{"formula": "VCoI6", "sg": "C2/m", "xc": "r2SCAN+U+rVV10", "magnetisation [T]": 0.17, "spin polarisation at Fermi level [%]": 64}
{"formula": "U3PbTl3Se8", "sg": "R-3m", "xc": "r2SCAN+rVV10", "magnetisation [T]": 0.17, "spin polarisation at Fermi level [%]": 100}
{"formula": "UTl3F8", "sg": "I4/mmm", "xc": "r2SCAN+U", "magnetisation [T]": 0.051}
{"formula": "Cu3Ti2Si", "sg": "P63/mmc", "xc": "r²SCAN", "magnetisation [T]": 0.40, "spin polarisation at Fermi level [%]": 10}
{"formula": "HgCu3Rb4F12", "sg": "Im-3m", "xc": "r2SCAN+U", "magnetisation [T]": 0.039}
{"formula": "SrScP2O8", "sg": "C2/m", "xc": "r²SCAN", "magnetisation [T]": 0.070, "spin polarisation at Fermi level [%]": -94}
{"formula": "Mn2CoS4", "sg": "Fd-3m", "xc": "r²SCAN", "magnetisation [T]": 0.48, "spin polarisation at Fermi level [%]": 100}
{"formula": "KMn2SnBr8", "sg": "P-3", "xc": "r2SCAN+U+rVV10", "magnetisation [T]": 0.27}
{"formula": "Cu4Yb3Si4", "sg": "Immm", "xc": "r²SCAN", "magnetisation [T]": 0.060, "spin polarisation at Fermi level [%]": -53}
{"formula": "Fe3MgP2", "sg": "C2/m", "xc": "r²SCAN", "magnetisation [T]": 0.013, "spin polarisation at Fermi level [%]": -7}
{"formula": "AlZrSc14", "sg": "Amm2", "xc": "r²SCAN", "magnetisation [T]": 0.043, "spin polarisation at Fermi level [%]": -14}
{"formula": "ZrVMn4", "sg": "R3m", "xc": "r²SCAN", "magnetisation [T]": 0.50, "spin polarisation at Fermi level [%]": 19}